First-principles data

melt-quenched amorphous Al₀.₆₃Si₀.₃₂B₀.₀₅O₀.₉₅₅N₀.₄₇ by r2SCAN+rVV10 (remark: a learned potential made the glass) => phonon entropy Sph (T = 300 K) 1.49 k_B per atom, zero-point energy (ZPE) 99.5 meV per atom